Computed values

HSE06+BSE gives TlCaF3 [Pm-3m] a binding energy of the lowest direct exciton of 0.902 eV, an energy of the lowest bright exciton of 4.913 eV, an onset of strong absorption (10 per μm) of 4.691 eV, a reflectance at 589 nm of 8.796 % and a refractive index at 589 nm of 1.843.
G0W0+BSE gives SrZrTeO6 [P312] a binding energy of the lowest direct exciton of 0.931 eV and a refractive index at 589 nm with excitons of 1.894.
evGW0+BSE predicts that PbTi3O7 [P21/m] has a binding energy of the lowest direct exciton of 0.443 eV, a reflectance at 589 nm of 15.87 % and a refractive index at 589 nm of 2.324.
HSE06+BSE gives Ca2LaTaO6 [R-3] (remark: doubtful) a binding energy of the lowest direct exciton of 1.105 eV, an energy of the lowest bright exciton of 4.792 eV and a refractive index at 589 nm with excitons of 2.063.
HSE06+BSE predicts that sulphur (S) [P3221] (ε_[0001] = -0.75%, uniaxial) has a binding energy of the lowest direct exciton of 0.755 eV, an energy of the lowest bright exciton of 3.015 eV and a refractive index at 589 nm with excitons of 2.587. As measured, unstrained S (Fddd) has a refractive index of 2.038 (native sulphur).
G0W0+BSE gives XeF4 [I4/m] (at 2 GPa) a binding energy of the lowest direct exciton of 2.943 eV, an energy of the lowest bright exciton of 5.727 eV and a refractive index at 589 nm with excitons of 1.679.
HSE06+BSE predicts that CsCdInBr2Cl4 [C2] has a binding energy of the lowest direct exciton of 1.333 eV, an energy of the lowest bright exciton of 3.459 eV and a refractive index at 589 nm with excitons of 1.891.
G0W0+BSE gives β-ethanedioic acid (P = 3 GPa) a binding energy of the lowest direct exciton of 2.610 eV, an energy of the lowest bright exciton of 6.153 eV and a refractive index at 589 nm with excitons of 1.643.
HSE06+BSE gives BaO4Br2 [Ccce] a binding energy of the lowest direct exciton of 2.041 eV.
G0W0+BSE gives AsF4 [P1] (P = 1.5 GPa) a binding energy of the lowest direct exciton of 3.239 eV, an energy of the lowest bright exciton of 6.210 eV and a refractive index at 589 nm with excitons of 1.558.
G0W0+BSE predicts that C10H10Cl2CdN6O2 [P-1] has a binding energy of the lowest direct exciton of 2.213 eV and a refractive index at 589 nm with excitons of 1.779.
HSE06+BSE predicts that LiAgInCl3 [Imm2] has a binding energy of the lowest direct exciton of 0.673 eV and a refractive index at 589 nm with excitons of 2.299.
G0W0+BSE predicts that LaHBr2 [P63/mmc] (remark: doubtful) has a binding energy of the lowest direct exciton of 0.697 eV, an energy of the lowest bright exciton of 5.301 eV and a refractive index at 589 nm with excitons of 2.067.
HSE06+BSE gives Sc2TaNbO8 [P2] a binding energy of the lowest direct exciton of 0.722 eV, an energy of the lowest bright exciton of 4.779 eV, a reflectance at 589 nm of 15.79 % and a refractive index at 589 nm of 2.319.
HSE06+BSE predicts that Sr2TeI2 [P-3m1] (+2% biaxial strain in the (0001) plane) has a binding energy of the lowest direct exciton of 0.580 eV, an energy of the lowest bright exciton of 3.516 eV and a refractive index at 589 nm with excitons of 2.364.
HSE06+BSE predicts that Ca3AlGa2Si2NbO14 [C2] (ε_[100] = +1%, uniaxial) has a binding energy of the lowest direct exciton of 1.428 eV, an energy of the lowest bright exciton of 4.071 eV and a refractive index at 589 nm with excitons of 1.912.